First-principles data

According to BEEF-vdW, L12 Pt₃Tm has a unit-cell volume (4 atoms) of 69.76 Å³.